DFT results

* PbSn2Se3 [Immm], +1.5% biaxial strain in the (001) plane: optPBE-vdW volume 30 Å³ per atom
* Ba5Ta4O15 [P-3m1], O 1s core level: HSE binding energy from the valence band top 526.40 eV
* MoSb4O12 [I4/mmm]: r2SCAN+U sizes of spin moments (with spin-orbit coupling, Mo) 1.33 μB
* Ca2HfO4 [Pbam], O vacancy, site 4g at 0.23 0.04 0: r2SCAN with HSE06 band edges (remark: further charges may be stable) emission width at 300 K (hole capture at charge +1) 0.66 eV
* RbNCO [R3m]: GLLB-SC calculated band gap 8.9 eV
* AcTeI [Pmmn]: HSE calculated layer band gap 3.06 eV
* VNi6Ir [Amm2]: r²SCAN formation energy -0.1 eV per atom
* AgInSe2 [P42/m], -1% [100] uniaxial strain: PBEsol+D3 calculated smallest direct gap 2.643 eV [measured: unstrained AgInSe2 (chalcopyrite, I-42d): band gap 1.24 eV (direct)]
* HfNbFe2 [P4/mmm]: r²SCAN field gradient Vzz (Hf) -6.36 ×10²¹ V/m², field gradient's asymmetry (Hf) 0.77, quadrupole coupling size (Hf) 518 MHz, highest NQR line (Hf) 104 MHz, field gradient Vzz (Nb) -2.00 ×10²¹ V/m², field gradient's asymmetry (Nb) 0.57
* LaMg2Pd [Cmcm]: r²SCAN root mean square Fermi speed 0.40 ×10⁶ m/s, coupling weighted logarithmic mean phonon energy 11 meV, coupling weighted root mean square phonon energy 15 meV, lambda times mean square phonon energy 85 meV², phonon energy below which half of lambda lies 9.9 meV, highest phonon energy 31 meV
* melt-quenched amorphous La18.7Hf13.4Bi5.2O62.7: r2SCAN+rVV10 (remark: a learned potential made the glass) Cahill-Pohl minimum thermal conductivity at 300 K 0.69 W/(m K), Cahill-Pohl minimum thermal conductivity at high temperature 0.74 W/(m K), longitudinal speed of sound 4.09 km/s, transverse speed of sound 2.10 km/s
* Zr3BN [Cmcm]: r²SCAN permittivity at 633 nm (ε1) 4.7, permittivity at 633 nm (ε2) 16
* KCa(CO3)2 [C2/c]: HSE sizes of the largest moments within atomic spheres (O) 0.12 μB
* Zr3In2S6 [C2/m], biaxially strained by -0.75% in the (010) plane: r²SCAN density of states within about 0.4 eV of the Fermi level 0.381 states/eV per atom, energy relative to the unstrained cell 0.882 meV/atom, mean in-plane stress, positive in tension -0.721 GPa
* Hf3Zr2SSe9 [P3m1]: PET-OMat-S+D3(BJ) (machine-learned potential) bulk modulus 40 GPa
* C12H8MnN6O5 [P-1]: r2SCAN+rVV10 elastic constant (C24) 11.4 GPa, elastic constant (C25) -2.0 GPa, elastic constant (C26) -3.6 GPa, elastic constant (C34) 17.7 GPa, elastic constant (C35) 8.1 GPa, elastic constant (C36) -1.8 GPa